DFT results

Task: estimate the DFT (r2SCAN) result for Co4Al4GaGe in P-3m1 (2 + 2 superlattice).
Answer: atomic volume 13 Å3/atom

Q: What does r2SCAN with HSE06 band edges give for a Li monovacancy (V_Li) in α-lithium hexafluoroaluminate (at (0.13, 0.65, 0.49), Wyckoff 4a) (remark: further charges may be stable)?
A: The (0/-1) CTL above the VBM is 3.01 eV and the (0/-1) CTL below the CBM is 7.69 eV.

Task: estimate the DFT (PBEsol) result for AlPdRh2 in P4/mmm.
Answer: lowest zone-centre optic mode frequency (negative when imaginary) 136.5 1/cm

Q: What does DFT (r2SCAN) give for TiLiCsS3 in Cmcm?
A: The hull distance is 17 meV/atom, the cohesion energy is 4.22 eV per atom and the mass density is 3.26 g/cm^3.

Q: What does hybrid DFT (HSE06) give for Bi2Ba4S in I4/mmm?
A: The theoretical energy band gap is 1.0 eV.

Q: What does DFT (r2SCAN) give for strontium nitride in Ia-3?
A: The theoretical energy band gap is 0.7 eV.

Q: What does DFT (PBEsol) give for NiPtTi2Ge2 in P-4m2?
A: The average electron effective mass is 0.92 m0.

Q: What does r2SCAN + spin-orbit coupling give for BaMoO4Cl in C2/m?
A: The SOC-induced valence-band spin splitting is 0.00 meV, the linear-in-k valence-band spin-splitting parameter is 0.00 eV Å, the spin-orbit-induced spin splitting in the conduction band is 0.00 meV and the spin-splitting parameter α of the conduction band is 0.00 eV Å.